Compound	Space group	Theory	Cell volume (Z = 4) [Å³]
Ca3In3Ga	C2/m	r²SCAN	784.3